Computed values

formula & theory & remark & result \\
\hline
film of Pt(001) on ZnAl2O4(001) & r2SCAN+rVV10 & this method failed a lab check: a work of adhesion's change between two substrates & work of separation 1.42 J/m²; work of adhesion (at most twice the metal's surface energy) 1.42 J/m²; contact angle 116 degrees \\
HfO2(011) (Pbca) on InF3(01-12) (R-3c) & r2SCAN+rVV10 & - & work of separation 1.41 J/m²; shortest distance across 2.07 Å; interface dipole -0.556 eV \\
HfSi(210) (Pnma) on YRh2(100) (Fd-3m) & r2SCAN+rVV10 & - & work of separation 3.68 J/m²; shortest distance across 2.36 Å; contact potential -0.10 eV \\
MoC(11-20) (P-6m2) on HfZrO4(10-2) (P21) [ferroelectric hafnia (210)] & r2SCAN+rVV10 & this method failed a lab check: work of separation & work of separation 2.07 J/m² \\